{"compound": "V3S2", "space_group": "I4/mmm", "method": "PBEsol+DMFT", "electronic specific heat coefficient C_el/T [mJ/(mol K²)]": 10.175}
{"compound": "tetragonal La2CoNiCu2Si4", "space_group": "P4mm", "system": "m/n superlattice, m = 1, n = 1", "method": "PBEsol+DMFT", "electronic specific heat coefficient C_el/T [mJ/(mol K²)]": 11.37}
{"compound": "tetragonal Ru2Co11NiZn2 intermetallic", "space_group": "I4/mmm", "system": "(001) in-plane biaxial strain of +2%", "method": "PBEsol+DMFT", "electronic specific heat coefficient C_el/T [mJ/(mol K²)]": 215.7}
{"compound": "orthorhombic scandium niobium nitride (Sc3NbN4)", "space_group": "Cmmm", "method": "PBEsol+DMFT", "electronic specific heat coefficient C_el/T [mJ/(mol K²)]": 4.856}
{"compound": "TaNi", "space_group": "P4/nmm", "method": "PBEsol+DMFT", "electronic specific heat coefficient C_el/T [mJ/(mol K²)]": 2.866}
{"compound": "cubic niobium(II) oxide (NbO)", "space_group": "Pm-3m", "system": "(110) in-plane biaxial strain of +1%", "experiment": "unstrained NbO (ordered defect NaCl, Pm-3m): Sommerfeld coefficient = 2.48 mJ/(mol K²)", "method": "PBEsol+DMFT", "electronic specific heat coefficient C_el/T [mJ/(mol K²)]": 2.742}
{"compound": "hexagonal barium nickel zinc hydride (BaNiZnH6)", "space_group": "P-6m2", "method": "PBEsol+DMFT", "electronic specific heat coefficient C_el/T [mJ/(mol K²)]": 2.052}
{"compound": "ScCoFeGe2", "space_group": "F222", "method": "PBEsol+DMFT", "electronic specific heat coefficient C_el/T [mJ/(mol K²)]": 8.035}
{"compound": "tetragonal zirconium titanium palladium silicide (ZrTiPd2Si2)", "space_group": "P-4m2", "system": "67% unlike-species pairs, P-4m2 ordering", "method": "PBEsol+DMFT", "electronic specific heat coefficient C_el/T [mJ/(mol K²)]": 9.354}
{"compound": "VZn5Ag2", "space_group": "I4/mmm", "method": "PBEsol+DMFT", "electronic specific heat coefficient C_el/T [mJ/(mol K²)]": 22.208}
{"compound": "orthorhombic vanadium monoboride (VB)", "space_group": "Pnma", "system": "in the MnB lattice", "method": "PBEsol+DMFT", "electronic specific heat coefficient C_el/T [mJ/(mol K²)]": 1.172}
{"compound": "rhombohedral Sc2Fe17 intermetallic", "space_group": "R-3m", "method": "PBEsol+DMFT", "electronic specific heat coefficient C_el/T [mJ/(mol K²)]": 273.8}